formula	space group	theory	remark	result
TiNi2	No. 69	PET-OMat-S (machine-learned potential)	-	cell volume V (Z = 4) 149.3 Å³
MnIr2Ni6	No. 2	DFT-PBEsol	not the ground state	conventional cell volume 102.7 Å³; number of formula units Z 1
Re3TiS4Te4	R3m	DFT-r2SCAN	-	cell volume V (hexagonal axes, Z = 3) 807.4 Å³; volume per atom 22.43 Å³
Co2VSiGe	No. 63	DFT-HSE06	doubtful: the cells may be in different spin or electronic states, so their differences needn't come from the stated change	volume of the conventional unit cell (20 atoms) 267.6 Å³; volume per atom 13.38 Å³
SrCu5	No. 216	DFT-PBEsol	-	cell volume V (Z = 4) 356.9 Å³
antiperovskite Mn3GaC	-	DFT-PBEsol	-	unit cell volume (Z = 1) 53.20 Å³
Lu2NO	R-3m	MS2	-	volume of the conventional unit cell (hexagonal axes) 154.3 Å³; number of formula units Z 3; volume per atom 12.86 Å³
Ru11Si5	No. 221	DFT-r2SCAN	-	unit cell volume 209.7 Å³; number of atoms in the cell 16
GeBi2Te4	R-3m	r2SCAN+rVV10	-	cell volume (hexagonal axes, Z = 3) 684.4 Å³; volume per atom 32.59 Å³
ZrRu6P4	No. 187	LAK	-	unit cell volume (11 atoms) 154.6 Å³
Be4CdPo4Te	I-4	DFT-r2SCAN	-	unit-cell volume 537.8 Å³; number of atoms in the cell 20
spinel ZnIn2O4	Fd-3m	revPBE+D3(BJ)	-	conventional cell volume (Z = 8) 734.4 Å³